DFT results

Crystal  Space group  Method  Volume of the unit cell [Å³]  Number of atoms in the cell
MnCo3Pt2Ni2  P-4m2, No. 115  PET-OMat-S (machine-learned potential)  99.39  8